First-principles data

When KLiO (F-43m, #216) is calculated with PBE, the cell volume is 200.2 Å³ and the number of atoms in the cell is 12.
We ran MACE-MPA-0 (machine-learned potential) on InGa3O6 (Cm) and found that its volume of the conventional unit cell is 237.5 Å³, its number of formula units Z is 2 and its volume per atom is 11.88 Å³.
We ran r2SCAN on K2NiF4-type distrontium stannate (I4/mmm, #139) and found that its unit cell volume is 208.9 Å³ and its number of formula units Z is 2.
When TaTi2SiC4 (P3m1, #156) is calculated with PBEsol, the unit cell volume (Z = 1) is 99.66 Å³.
When BaMg2As2 (Fddd, #70) is calculated with PBEsol, the unit cell volume is 1079 Å³ and the number of atoms in the cell is 40.
We ran MACE-MPA-0 (machine-learned potential) on YAl2 (yttrium dialuminide) (P6/mmm, #191) and found that its volume of the conventional unit cell (3 atoms) is 62.57 Å³ and its volume per atom is 20.86 Å³.
We ran LDA on Cs2K2ZnAs2 (R-3m) and found that its unit cell volume (hexagonal axes) is 779.9 Å³ and its number of atoms in the cell is 21.
When LaPtTe (P-6m2, #187) is calculated with HSE12, the volume of the unit cell (3 atoms) is 75.46 Å³.